Calculated properties

According to r2SCAN-L, ordered In0.25Al0.75P0.75Sb0.25 (Pmm2, orthorhombic) has a cell volume V of 189.2 Å³ and a number of atoms in the cell of 8.
According to PBE+D4, ordered InP0.5As0.5 (P-4m2, tetragonal) has a cell volume V (8 atoms) of 215.7 Å³.
According to r2SCANh, α-FeP4 (P21/c, monoclinic) has a cell volume V of 429.0 Å³ and a number of atoms in the cell of 30.
At the r2SCAN meta-GGA level, BaNbCuAs2 (I-4m2, tetragonal) shows a cell volume V of 227.9 Å³, a number of atoms in the cell of 10 and a volume per atom of 22.79 Å³.
According to r2SCAN+U, Li4Ni3V3Sb2O16 (Cm, monoclinic) has a cell volume V of 570.6 Å³ and a number of formula units Z of 2.
At the TM level, YNi4Cu (F-43m) shows a cell volume V (24 atoms) of 311.5 Å³.
At the DFT-LDA level, alpha-CsPbI3 (Pm-3m, cubic) shows a cell volume V (5 atoms) of 232.8 Å³.
According to r2SCAN meta-GGA, W2Pt6In2P (P4/mmm, tetragonal) has a cell volume V (11 atoms) of 178.1 Å³.